Simulation summary

When Ta2NbSi6 [C222] is calculated with DFT (r2SCAN), the elastic constant (C11) is 382 GPa, the elastic constant (C12) is 72.4 GPa, the elastic constant (C13) is 87.3 GPa, the elastic constant (C22) is 381 GPa, the elastic constant (C23) is 90.0 GPa and the elastic constant (C33) is 483 GPa. When BaTi6O12 [P-1] is calculated with r²SCAN+U, the elastic constant (C44) is 52.7 GPa, the elastic constant (C55) is 28.8 GPa, the elastic constant (C66) is 74.7 GPa, the elastic constant (C14) is 13.6 GPa, the elastic constant (C15) is -23.9 GPa and the elastic constant (C16) is 8.5 GPa. We ran DFT (r2SCAN) on TmIrGe [Pnma] and found that its elastic constant (C11) is 238 GPa, its elastic constant (C12) is 75.6 GPa, its elastic constant (C13) is 114 GPa, its elastic constant (C22) is 256 GPa, its elastic constant (C23) is 141 GPa and its elastic constant (C33) is 243 GPa. When SrSO4 [P21/c] is calculated with DFT (r2SCAN), the elastic constant (C44) is 28.9 GPa, the elastic constant (C55) is 25.2 GPa, the elastic constant (C66) is 30.4 GPa, the elastic constant (C15) is -1.2 GPa, the elastic constant (C25) is -7.9 GPa and the elastic constant (C35) is -10.7 GPa. We ran DFT (r2SCAN) on Sr2Ag(PO4)2 [C2/m] and found that its elastic constant (C44) is 11.5 GPa, its elastic constant (C55) is 31.6 GPa, its elastic constant (C66) is 26.7 GPa, its elastic constant (C15) is -3.2 GPa, its elastic constant (C25) is 7.6 GPa and its elastic constant (C35) is -12.5 GPa. We ran DFT (r2SCAN) on BaCu(PO4)Cl [P212121] and found that its elastic constant (C44) is 42.5 GPa, its elastic constant (C55) is 29.3 GPa and its elastic constant (C66) is 36.4 GPa. We ran r²SCAN+U on usovite-type Ba2CaCuCr2F14 and found that its elastic constant (C44) is 30.2 GPa, its elastic constant (C55) is 24.9 GPa, its elastic constant (C66) is 31.9 GPa, its elastic constant (C15) is -3.8 GPa, its elastic constant (C25) is -3.9 GPa and its elastic constant (C35) is 0.5 GPa. When C12H8N4O14Pr2 [C2/c] is calculated with r²SCAN+rVV10, the elastic constant (C44) is 21.4 GPa, the elastic constant (C55) is 9.1 GPa, the elastic constant (C66) is 8.1 GPa, the elastic constant (C15) is 9.4 GPa, the elastic constant (C25) is -0.1 GPa and the elastic constant (C35) is -1.1 GPa. When CrPdPt6 [P4/mmm] is calculated with DFT (r2SCAN), the elastic constant (C11) is 326 GPa, the elastic constant (C12) is 205 GPa, the elastic constant (C13) is 200 GPa, the elastic constant (C33) is 324 GPa, the elastic constant (C44) is 85.4 GPa and the elastic constant (C66) is 105 GPa. When Zn2(SeO4)(TeO3) [P21] is calculated with DFT (r2SCAN), the elastic constant (C46) is -2.7 GPa. When C14H6Dy2K2O18 [P-1] is calculated with r²SCAN+rVV10, the elastic constant (C44) is 18.8 GPa, the elastic constant (C55) is 14.7 GPa, the elastic constant (C66) is 15.1 GPa, the elastic constant (C14) is 2.3 GPa, the elastic constant (C15) is 5.7 GPa and the elastic constant (C16) is 4.6 GPa. We ran DFT (r2SCAN) on CuMnHfS4 [Imma] and found that its elastic constant (C44) is 43.6 GPa, its elastic constant (C55) is 40.1 GPa and its elastic constant (C66) is 23.9 GPa.